Computed values

[r²SCAN] TiAg5 (P4/mmm): volume of the conventional unit cell (Z = 1) = 103.8 Å³
[r²SCAN] Ca4SnTe5 (P21/m): volume of the conventional unit cell (Z = 2) = 703.0 Å³
[PBEsol] TiRh2Ni (P4/mmm): volume of the conventional unit cell (Z = 1) = 51.75 Å³
[r²SCAN] Ca2SnSe3 (P-3m1): volume of the conventional unit cell (6 atoms) = 161.0 Å³
[r²SCAN] Ta2FeAl3 (P63/mmc): volume of the conventional unit cell = 177.7 Å³, number of atoms in the cell = 12, volume per atom = 14.81 Å³
[OFR2] Ag5Ga (C2/m): volume of the conventional unit cell (Z = 2) = 199.8 Å³
[vdW-DF-C09] HfPtS4 (P2/m): volume of the conventional unit cell (6 atoms) = 117.7 Å³, volume per atom = 19.62 Å³
[SOGGA] CaVO2H (P4/mmm) (remark: not the ground state; doubtful): volume of the conventional unit cell (5 atoms) = 49.82 Å³
[r²SCAN] Sm2Ru3Sn5 (I-43m): volume of the conventional unit cell = 858.0 Å³, number of formula units Z = 4
[AM05] Ba2SrWO6 (C2/m): volume of the conventional unit cell (Z = 2) = 316.0 Å³, volume per atom = 15.80 Å³
[PBE] RePt (Pmma): volume of the conventional unit cell (4 atoms) = 60.26 Å³
[r²SCAN] YFe2Ge2 (I4/mmm): volume of the conventional unit cell (10 atoms) = 167.1 Å³
[PBE] chalcopyrite MgGeP2: volume of the conventional unit cell = 361.9 Å³, number of atoms in the cell = 16
[r²SCAN] MgPd12Ag3 (P4/mmm): volume of the conventional unit cell (16 atoms) = 245.8 Å³
[PET-OMAD-S (machine-learned potential)] CdIn2SnSb4 (Cm): volume of the conventional unit cell = 550.5 Å³, number of formula units Z = 2
[PBEsol] CoRhAgCu (P1): volume of the conventional unit cell = 105.6 Å³, number of formula units Z = 2
[RPBE] Cd2ZnSe3 (I-4m2): volume of the conventional unit cell = 342.7 Å³, number of formula units Z = 2, volume per atom = 28.56 Å³
[PBEsol] TiPtSi2 (Cmcm): volume of the conventional unit cell = 242.7 Å³, number of atoms in the cell = 16, volume per atom = 15.17 Å³
[HSE06] Lu (P63/mmc): volume of the conventional unit cell = 61.10 Å³, number of atoms in the cell = 2
[GAM] Fe8Li3ZnGe4 (I4/mmm) (remark: doubtful): volume of the conventional unit cell (32 atoms) = 420.0 Å³
[PBEsol] VCr7 (Cmmm): volume of the conventional unit cell (16 atoms) = 181.2 Å³
[r²SCAN] AgGaSiSe4 (I-4): volume of the conventional unit cell = 347.6 Å³, number of atoms in the cell = 14
[r²SCAN+D4] Na4H2O2BrCl (Pm): volume of the conventional unit cell (Z = 1) = 156.8 Å³, volume per atom = 15.68 Å³
[r²SCAN] Co5ZnGa4 (P4/mmm): volume of the conventional unit cell (Z = 1) = 117.0 Å³, volume per atom = 11.70 Å³
[r²SCAN+rVV10] HfVTi2S8 (P3m1): volume of the conventional unit cell = 235.7 Å³, number of atoms in the cell = 12
[r²SCAN] Co2TiIn (P63/mmc): volume of the conventional unit cell = 119.4 Å³, number of atoms in the cell = 8
[PBEsol] Hf3PbO8 (P-43m): volume of the conventional unit cell (Z = 1) = 135.3 Å³
[PBEsol] SrGa2As2 (R-3m): volume of the conventional unit cell (hexagonal axes) = 360.7 Å³, number of formula units Z = 3, volume per atom = 24.05 Å³
[AM05] LaHf2Zn3In6 (C2/m): volume of the conventional unit cell (24 atoms) = 497.3 Å³
[PBE0] Cs2RbBiF6 (Fm-3m): volume of the conventional unit cell (Z = 4) = 968.8 Å³, volume per atom = 24.22 Å³
[PBEsol] rock-salt AlSb (Fm-3m): volume of the conventional unit cell = 185.2 Å³, number of atoms in the cell = 8, volume per atom = 23.15 Å³
[PBEsol] InB4PSb4 (I-4): volume of the conventional unit cell = 374.0 Å³, number of atoms in the cell = 20